First-principles data

r²SCAN+U predicts that Ba2YCr2F11 (#145) has an electron mass (along c) of 9.1 m_e.
DFT (r2SCAN) gives RbLi2Be2H7 (#62) an electron mass (along b) of 0.56 m_e, an electron mass (along c) of 0.74 m_e and an electron mass (along a) of 0.91 m_e.
DFT (r2SCAN) predicts that Na4AgAuAs2 (#12) has an electron mass (at 2° from the normal to the ab plane) of 0.11 m_e, an electron mass (along b) of 0.55 m_e and an electron mass (at 2° from a) of 0.97 m_e.
DFT (r2SCAN) predicts that Li5BiO5 (C2/m) has an electron mass (at 4° from the normal to the ab plane) of 0.51 m_e, an electron mass (along b) of 0.55 m_e and an electron mass (at 4° from a) of 0.83 m_e.
r²SCAN+rVV10 predicts that Na3Ce2YSe6 (#12) has an electron mass (at 6° from the normal to the ab plane) of 2.0 m_e, an electron mass (at 6° from a) of 2.3 m_e and an electron mass (along b) of 2.3 m_e.
r²SCAN+rVV10 predicts that K2Hg3Te2 (#12) has an electron mass (along b) of 0.16 m_e, an electron mass (along c) of 0.21 m_e and an electron mass (normal to the bc plane) of 0.61 m_e.
DFT (r2SCAN) predicts that Sr2PbSnO6 (#14) has an electron mass (along b) of 0.43 m_e, an electron mass (at 3° from the normal to the ab plane) of 0.52 m_e and an electron mass (at 3° from a) of 0.60 m_e.
DFT (r2SCAN) predicts that Cs2CaP4O12 (I-4) has an electron mass (in the ab plane) of 0.52 m_e and an electron mass (along c) of 0.59 m_e.
DFT (r2SCAN) gives LaHS (#194) an electron mass (in the ab plane) of 0.49 m_e and an electron mass (along c) of 0.46 m_e.
r²SCAN+rVV10 gives C24H38Cu4I6N4O4 (#2) an electron mass (at 5° from c) of 23 m_e and an electron mass (at 4° from a) of 43 m_e.
DFT (r2SCAN) gives BaPbCd2F8 (#119) an electron mass (in the ab plane) of 2.9 m_e and an electron mass (along c) of 2.2 m_e.
DFT (r2SCAN) gives Ra3Cm2MoO9 (#164) an electron mass (in the ab plane) of 1.2 m_e and an electron mass (along c) of 2.3 m_e.
DFT (r2SCAN) gives Fr3ZnH5 (#140) an electron mass (in the ab plane) of 0.96 m_e and an electron mass (along c) of 0.55 m_e.
r²SCAN+rVV10 gives Fr5PaO5 (#12) an electron mass (along b) of 0.41 m_e, an electron mass (at 9° from c) of 0.50 m_e and an electron mass (at 9° from the normal to the bc plane) of 0.58 m_e.
r²SCAN+rVV10 gives KCaScCl6 (#163) an electron mass (in the ab plane) of 27 m_e.
DFT (r2SCAN) predicts that Nd3SbO7 (#63) has an electron mass (along a) of 0.48 m_e, an electron mass (along b) of 0.60 m_e and an electron mass (along c) of 0.64 m_e.
r²SCAN+rVV10 gives C8H16CuN8Ni (#2) an electron mass (at 13° from b) of 18 m_e and an electron mass (at 22° from the normal to the ab plane) of 40 m_e.
r²SCAN+U gives MgV3O(PO4)3 (#11) an electron mass (along a) of 38 m_e.
r²SCAN+rVV10 gives ZnF2·2H2O (#12) an electron mass (along b) of 0.44 m_e, an electron mass (at 28° from [101]) of 0.48 m_e and an electron mass (at 10° from [10−1]) of 0.52 m_e.
DFT (r2SCAN) predicts that KYP2O6 (#15) has an electron mass (at 6° from the normal to the ab plane) of 0.78 m_e, an electron mass (along b) of 1.1 m_e and an electron mass (at 6° from a) of 1.8 m_e.
r²SCAN+rVV10 gives BaLaAgSe3 (#62) an electron mass (along b) of 0.58 m_e, an electron mass (along a) of 1.3 m_e and an electron mass (along c) of 2.2 m_e.
DFT (r2SCAN) gives Cu2In2Se3S (#5) an electron mass (along c) of 0.054 m_e, an electron mass (along b) of 0.056 m_e and an electron mass (normal to the bc plane) of 0.057 m_e.
DFT (r2SCAN) gives Cu2MnSiSe4 (#121) an electron mass (in the ab plane) of 0.37 m_e and an electron mass (along c) of 0.48 m_e.
r²SCAN+rVV10 predicts that NpBr2F (#160) has an electron mass (in the ab plane) of 26 m_e.
r²SCAN+rVV10 predicts that C7H6ClNS (#2) has an electron mass (normal to the ac plane) of 3.3 m_e, an electron mass (at 2° from the normal to the bc plane) of 7.7 m_e and an electron mass (along c) of 25 m_e.
r²SCAN+rVV10 predicts that CsEuSiS4 (P212121) has an electron mass (along a) of 7.6 m_e and an electron mass (along b) of 15 m_e.
r²SCAN+rVV10 gives CdBeTe2 (I-42d) an electron mass (in the ab plane) of 0.28 m_e and an electron mass (along c) of 1.1 m_e.
r²SCAN+U gives V3O5 (P2/c) an electron mass (at 2° from the normal to the bc plane) of 4.9 m_e, an electron mass (at 2° from c) of 18 m_e and an electron mass (along b) of 25 m_e.
DFT (r2SCAN) gives Rb2MgZnF6 (P4/mmm) an electron mass (in the ab plane) of 0.56 m_e and an electron mass (along c) of 0.51 m_e.
r²SCAN+U gives Ba2CrNbO6 (P63/mmc) an electron mass (in the ab plane) of 1.0 m_e.
DFT (r2SCAN) predicts that NaCoIO6 (#149) has an electron mass (in the ab plane) of 13 m_e.
r²SCAN+rVV10 predicts that Li3La2PuSe6 (#12) has an electron mass (along b) of 8.1 m_e, an electron mass (at 4° from [10−1]) of 11 m_e and an electron mass (along [101]) of 42 m_e.